Computed values

| formula | space group | functional | result |
|---|---|---|---|
| Cu2InGaSe3S | P1 | SevenNet-0 (machine-learned potential) | unit cell volume 183.9 Å³; number of formula units Z 1; volume per atom 22.99 Å³ |
| Cu3VS4 | P-43m | DFT (PBEsol) | unit cell volume 138.3 Å³; number of atoms in the cell 8 |
| Zr2TiN3 | C2/m | DFT (PBE) | unit cell volume (Z = 2) 135.9 Å³ |
| CoGa2 | Fddd | DFT (r2SCAN) | volume of the conventional unit cell 673.4 Å³; number of atoms in the cell 48 |
| AlGaO3 | R-3 | DFT (PBEsol) | unit cell volume (hexagonal axes) 274.2 Å³; number of formula units Z 6 |
| Ba2Pd3Ga5 | Ibam | DFT (r2SCAN) | cell volume V (Z = 4) 858.0 Å³ |
| Nb5Sn | Cmmm | DFT (PBEsol) | unit cell volume 216.3 Å³; number of atoms in the cell 12 |
| Ag4SF2 | I4/mmm | SevenNet-l3i5+D3(BJ) (machine-learned potential) | unit cell volume (14 atoms) 273.8 Å³ |
| perovskite cerium scandate | - | DFT (r2SCAN) | volume of the unit cell 262.4 Å³; number of formula units Z 4 |
| RuOsS4 | P21/c | rev-vdW-DF2 | unit cell volume 179.8 Å³; number of formula units Z 2 |
| SrCa2Sb2 | P-3m1 | PET-OMAD-S (machine-learned potential) | volume of the conventional unit cell 174.4 Å³; number of formula units Z 1 |
| Y3AuZn2 | P4/mmm | MACE-MPA-0 (machine-learned potential) | volume of the conventional unit cell 138.8 Å³; number of formula units Z 1; volume per atom 23.14 Å³ |
| La4InSnPb4 | P4/m | DFT (r2SCAN) | unit cell volume (10 atoms) 320.7 Å³; volume per atom 32.07 Å³ |
| Rb2NbSCl5 | I4mm | r2SCAN+rVV10 | unit-cell volume (18 atoms) 491.2 Å³ |
| NaLi2VO3 | P42/mnm | PBE+U | conventional cell volume 341.0 Å³; number of formula units Z 4 |
| CrCo2Ru | I-4m2 | DFT (r2SCAN) | unit cell volume 89.90 Å³; number of atoms in the cell 8 |
| Cs2LiInCl6 | Fm-3m | DFT (r2SCAN) | cell volume V (Z = 4) 1102 Å³; volume per atom 27.55 Å³ |
| TaNb4P5 | P-6m2 | DFT (PBEsol) | cell volume 155.6 Å³; number of formula units Z 1 |
| Ba4Zr3Se10 | I4/mmm | SevenNet-l3i5 (machine-learned potential) | conventional cell volume 1041 Å³; number of atoms in the cell 34 |
| B2NP | R3m | DFT (r2SCAN) | volume of the unit cell (hexagonal axes, Z = 6) 210.1 Å³ |
| AuPS4 | P-1 | r2SCAN+rVV10 | unit cell volume 306.4 Å³; number of formula units Z 2; volume per atom 25.53 Å³ |
| SrBaZr2O6 | P4/mmm | DFT (PBE) | cell volume (10 atoms) 148.1 Å³ |
| SrHfPtAs2 | I-4m2 | PET-OMat-S (machine-learned potential) | conventional cell volume 231.1 Å³; number of atoms in the cell 10 |
| Ga2Al3As3Sb2 | R3m | SevenNet-l3i5 (machine-learned potential) | volume of the unit cell (hexagonal axes) 790.2 Å³; number of formula units Z 3 |